At the rev-vdW-DF2 level, cubic NbFe4Pd (space group F-43m, #216) shows a conventional cell volume (24 atoms) of 300.8 Å³.

At the PET-MAD-S 1.6 (machine-learned potential) level, cubic Ba2ZrHfO6 (space group Fm-3m, #225) shows a cell volume (40 atoms) of 588.0 Å³.

At the r2SCAN+rVV10 level, rhombohedral Sr2Ni5Si3 (space group R-3m, #166) shows a unit cell volume (hexagonal axes, 30 atoms) of 497.1 Å³.

At the PBEsol level, tetragonal ordered Cd0.5Hg0.5Se (space group P4/mmm, #123) shows a volume of the conventional unit cell of 90.43 Å³, a number of atoms in the cell of 4 and a volume per atom of 22.61 Å³.

According to r2SCAN+rVV10, orthorhombic TaWTe4 (space group Pmn2_1, #31) has a cell volume of 314.2 Å³ and a number of formula units Z of 2.

At the PBEsol level, triclinic Ra3Sr3S2O4 (space group P-1, #2) shows a volume of the unit cell (Z = 1) of 284.2 Å³.

According to PBE, rhombohedral Li2ScNbRh4 (space group R-3m, #166) has a unit cell volume (hexagonal axes) of 353.6 Å³ and a number of atoms in the cell of 24.

At the r²SCAN level, orthorhombic Pd3MnPtNi7 (space group Pmm2, #25) shows a unit cell volume of 149.5 Å³ and a number of formula units Z of 1.

At the PBE level, alpha-quartz SiO2 shows a unit cell volume (Z = 3) of 113.1 Å³ and a volume per atom of 12.56 Å³.

At the HSE06 level, monoclinic GdLaO2 (space group C2/m, #12) shows a cell volume of 127.1 Å³ and a number of atoms in the cell of 8.

At the r2SCAN+rVV10 level, hexagonal Ca3TeSe2 (space group P6_3/mmc, #194) shows a cell volume V (12 atoms) of 333.7 Å³ and a volume per atom of 27.81 Å³.

At the r2SCAN+rVV10 level, rhombohedral CsScSeS (space group R3m, #160) shows a volume of the conventional unit cell (hexagonal axes) of 324.7 Å³ and a number of atoms in the cell of 12.

According to r2SCAN+rVV10, cubic ZrRuSe (space group F-43m, #216) has a unit cell volume (Z = 4) of 222.6 Å³.

According to r²SCAN, rhombohedral CaCoO2 (space group R-3m, #166) has a unit cell volume (hexagonal axes) of 136.2 Å³ and a number of formula units Z of 3.

According to optB88-vdW, tetragonal La3FeSb (space group P4mm, #99) has a volume of the unit cell (5 atoms) of 144.1 Å³.

According to PBEsol, orthorhombic YPt4 (space group Imma, #74) has a unit cell volume (20 atoms) of 334.8 Å³.

According to r2SCAN+rVV10, RhSbSe (space group P213) has a unit cell volume (12 atoms) of 238.3 Å³.

At the r²SCAN level, rock salt ZrO shows a unit cell volume (Z = 4) of 95.80 Å³ and a volume per atom of 11.97 Å³.

At the r²SCAN level, rhombohedral ordered Mg2Ge0.5Si0.5 (space group R-3m, #166) shows a volume of the unit cell (hexagonal axes) of 384.5 Å³ and a number of atoms in the cell of 18.

According to PBE, rhombohedral CuVI3 (space group R-3c, #167) has a volume of the unit cell (hexagonal axes, Z = 6) of 899.4 Å³.

According to r²SCAN, triclinic Pt6Cu5 (space group P-1, #2) has a unit cell volume of 151.1 Å³ and a number of atoms in the cell of 11.

According to SevenNet-0 (machine-learned potential), CuAl2-type Ta2Ni (space group I4/mcm, #140) has a cell volume V of 189.6 Å³ and a number of formula units Z of 4.

At the r²SCAN level, tetragonal ZrFe4Al8 (space group I4/mmm, #139) shows a cell volume (26 atoms) of 365.0 Å³.

At the r²SCAN level, hexagonal Zr4SnGeC2 (space group P-6m2, #187) shows a cell volume of 138.5 Å³ and a number of formula units Z of 1.

At the PBEsol level, monoclinic PtNi3Al4 (space group Pm, #6) shows a unit cell volume of 101.1 Å³ and a number of atoms in the cell of 8.

According to PBE, trigonal Ru2PtNi (space group P3m1, #156) has a cell volume of 54.69 Å³, a number of atoms in the cell of 4 and a volume per atom of 13.67 Å³.

At the PBEsol level, orthorhombic Sn2Si11C (space group Imm2, #44) shows a unit cell volume (28 atoms) of 562.5 Å³ and a volume per atom of 20.09 Å³.

At the rSCAN level, wurtzite InN (space group P6_3mc, #186) shows a unit-cell volume of 61.95 Å³ and a number of formula units Z of 2.

According to vdW-DF-cx, cubic MoZn6 (space group Fm-3m, #225) has a unit-cell volume of 431.4 Å³, a number of atoms in the cell of 28 and a volume per atom of 15.41 Å³.

According to r²SCAN, cubic Li2PdAl (space group F-43m, #216) has a volume of the conventional unit cell of 224.6 Å³ and a number of formula units Z of 4.

According to r2SCAN+U, triclinic Li3Co2(PO4)(P2O7) (space group P1, #1) has a cell volume V of 228.4 Å³ and a number of formula units Z of 1.

At the MACE-MPA-0 (machine-learned potential) level, rhombohedral AlCu (space group R-3m, #166) shows a volume of the unit cell (hexagonal axes) of 82.05 Å³ and a number of formula units Z of 3.